formula & space group & case & functional & calculated bandgap [eV] & experiment \\
\hline
Ba2BiVO6 & P4/mmm & - & DFT-HSE06 & 0.0 & - \\
MnCoMgO4 & Imma & - & r²SCAN+U & 0.6 & - \\
Bi3SbTe6 & Pm & sheet, 3 ML & PBE+D3(BJ) & 0.4 & - \\
GeSe2 & Fdd2 & (100)-oriented surface, slab thickness = 6.9 Å & DFT-PBE & 1.1 & bulk GeSe2 (amorphous, glass): optical gap = 2.24 eV (approximate) \\